Computed values

Crystal; Space group; Functional; Result
K₂Li₂TiS₄; I4̄2m; r²SCAN+rVV10; "conventional cell volume 512.8 Å³; number of atoms in the cell 18"
CaHf₂P₃; P3̄m1; r2SCAN; "cell volume 118.6 Å³; number of atoms in the cell 6; volume per atom 19.76 Å³"
sodium disilicate; I4₁/a; MACE-MPA-0 (machine-learned potential); "conventional cell volume 1087 Å³; number of atoms in the cell 72; volume per atom 15.10 Å³"
Rb₂Pb₂Cl₃IBr₂; Pmm2; PBEsol; "conventional cell volume 391.7 Å³; number of formula units Z 1; volume per atom 39.17 Å³"
rock-salt lithium chloride; -; optB88-vdW; "unit cell volume (8 atoms) 133.0 Å³; volume per atom 16.63 Å³"
Ti2VS4; C2/m; r²SCAN+D4; "unit cell volume 235.8 Å³; number of atoms in the cell 14"
Ni₂₀Zn₃B₆; Fm3̄m; r2SCAN; volume of the unit cell (Z = 4) 1122 Å³
RbGeF₅; P4/mmm; r2SCAN; cell volume V (7 atoms) 117.5 Å³
Hf2PdAu3; P4mm; r2SCAN; cell volume V (Z = 1) 107.1 Å³
Cs₃Cu₂I₅; Pnma; PBE; unit cell volume (40 atoms) 1834 Å³
CoNiGeSi; P2₁/m; PBE; "unit-cell volume (Z = 2) 101.8 Å³; volume per atom 12.73 Å³"
PbSi₄Ge₅; I4̄m2; PET-OMat-S (machine-learned potential); "unit-cell volume 477.9 Å³; number of formula units Z 2"
NaGeI₃; R3m; PBEsol; "unit cell volume (hexagonal axes) 607.3 Å³; number of atoms in the cell 15"
zirconium dialuminide; Fd3̄m; r2SCAN; "volume of the conventional unit cell 422.2 Å³; number of atoms in the cell 24"
ScAlP₂; P3m1; r²SCAN+rVV10; "unit-cell volume 1566 Å³; number of atoms in the cell 80"
potassium amide; P2₁/m; r2SCAN; unit-cell volume (Z = 2) 104.9 Å³
BaSr₂Ag₃O₆; C2/m; HSEsol; "volume of the unit cell 358.4 Å³; number of formula units Z 2; volume per atom 14.93 Å³"
MgSn3; Pm-3m; MACE-MPA-0 (machine-learned potential); volume of the conventional unit cell (Z = 1) 104.1 Å³
AgNiCl₃; R3̄c; r²SCAN+rVV10; "volume of the unit cell (hexagonal axes) 579.6 Å³; number of atoms in the cell 30"
Y₄Sb₃Te; Pmm2; PBEsol; unit cell volume (8 atoms) 235.2 Å³
BaYbZn₂Sn₂; P3̄m1; r2SCAN; "volume of the conventional unit cell (Z = 1) 161.9 Å³; volume per atom 26.99 Å³"
TiZn₂Ga; P4/mmm; HSE06; "unit cell volume 59.69 Å³; number of formula units Z 1"
calcium indate; Pnma; HSE06; "unit cell volume (28 atoms) 351.4 Å³; volume per atom 12.55 Å³"
Ac₂ZnRhO₆; P2₁/c; r2SCAN; "volume of the unit cell 259.2 Å³; number of atoms in the cell 20"